Calculated properties

- tetragonal YbBi2O4Br [No. 123]: r2SCAN shifted to the HSE06 gap refractive index at 589 nm (across c) 2.28, refractive index at 589 nm (along c) 2.19
- orthorhombic Fe2Se3 (iron(III) selenide) [No. 44]: r²SCAN theoretical band gap 0.8 eV
- tetragonal ZrSiO4 (zirconium silicate) [No. 141], carriers: electrons: a model fitted to full electron-phonon transport (PBEsol, on bands fitted to HSE06's) best power factor with electrons, as a mean over directions, by a model fitted to full matrix elements 11 μW/(cm K²)
- Ag5Al2 [C2/c]: r²SCAN permittivity at 633 nm (ε1) -11, permittivity at 633 nm (ε2) 11
- orthorhombic InV2O5 [No. 63]: r2SCAN+U states at the Fermi level 0.20 per eV per atom
- tetragonal Rb2MgGeTe4 [No. 121]: PBEsol formation energy -0.7 eV per atom
- LiFeSi2O6 [P21/c], at 300 K: r2SCAN+U lattice thermal conductivity within one 100 nm grain (a) 2.8 W/(m K), lattice thermal conductivity within one 100 nm grain (b) 3.1 W/(m K), lattice thermal conductivity within one 100 nm grain (c) 5.7 W/(m K)
- orthorhombic Li2(SH)(SeH) [No. 26]: HSE06 theoretical band gap 4.1 eV